Computed values

DFT-r2SCAN predicts that Hf3Sc3Ru4Ni2 in I4/mmm has a unit cell volume (Z = 2) of 391.0 Å³.
DFT-r2SCAN gives FrTl2NbSe3S in Cm a unit cell volume (16 atoms) of 554.3 Å³ and a volume per atom of 34.64 Å³.